First-principles data

When Al4Mn13Sb2Si2O28 in C2/m, No. 12 is calculated with hybrid DFT (HSE06), the largest sphere-integrated Mn moment magnitude is 4.34 Bohr magnetons.

When the potassium cerium gold telluride KCeAuTe3 in P21/m, No. 11 is calculated with hybrid DFT (HSE06), the largest sphere-integrated Ce moment magnitude is 0.89 Bohr magnetons.